Within DFT-r2SCAN, silver containing dissolved strontium at 750 kelvin is found to have a free energy of segregation to grain boundaries of -0.830 eV, a segregation energy at the deepest site of -1.09 eV and a volume added per dissolved atom of 18.2 Å³.